| crystal | space group | functional | result |
|---|---|---|---|
| HfTi3Bi3 | R-3 | DFT (r2SCAN) | N(E_F) including spin-orbit coupling 0.43 per eV per atom |
| Ca2UHfN4 | P2/m | DFT (r2SCAN) | magnetic moment per atom 0.2 Bohr magnetons per atom |
| La3Cu4Sn2Ge2 | Immm | DFT (r2SCAN) | N(E_F) including spin-orbit coupling 0.25 per eV per atom |
| Fe2Rh | Cmmm | DFT (r2SCAN) | modulus of rigidity 107 GPa; elastic modulus 274 GPa |